Simulation summary

## CdNi5 in P-62m
PBEsol+DMFT results
electronic specific heat coefficient Cel/T: 95.52 mJ/(mol K²)